Simulation summary

tetragonal Cs2SrSnBr6 in P4/mmm, no. 123 by r2SCAN+rVV10 → calculated band gap 1.41 eV
Fr2NaGaCl6 in Fm-3m by r²SCAN → calculated band gap 3.35 eV
monoclinic Li3NiCo2O6 in C2/m, no. 12 by HSE → calculated band gap 1.71 eV
orthorhombic Ra2Ba2O(O2)3 in Pmma, no. 51 by HSE → calculated band gap 4.00 eV
TiAl3-type TaNi3 by OFR2 → calculated band gap 0.00 eV
AgAu(OH)2 in Pnnm by r2SCAN+rVV10 → calculated band gap 0.65 eV
RuSn2 in I4/mcm, -1.6% biaxial strain in the (100) plane by HSE → calculated band gap 0.00 eV
orthorhombic CsKTlTaSe4 in I222, no. 23 by r²SCAN → calculated band gap 2.59 eV